HfPtGa₂ in Cmcm, #63 / HSE06 / N(E) within ~0.4 eV of EF 0.276 states/eV per atom / shear modulus (VRH average) 69.66 GPa / isotropic Young's modulus in the Voigt–Reuss–Hill (VRH) scheme 182.4 GPa / maximum phonon frequency at Γ (simulation cell) 255.0 cm^-1 / Poisson's ratio (Hill) 0.309 / longitudinal sound velocity vl (polycrystalline) 4.443 km s⁻¹
Nb₄Au₃ in P6/mmm, #191 / HISS / N(E) within ~0.4 eV of EF 0.716 states/eV per atom